Simulation summary

Crystal; Symmetry; Functional; Second-largest principal plasma energy ħω_p as a fraction of the largest; Fraction of incident solar radiation absorbed by a flat surface [%]; Visible light transmittance of a film 10 nm thick [%]; Plasmonic FOM (−Re ε/Im ε) at 633 nm; Reflectance at 633 nm [%]; ΔR between polarizations at 633 nm [points]
Ho3AsSeS; P3m1; r²SCAN+rVV10; 1; 43; 79; 0.67; 38; 20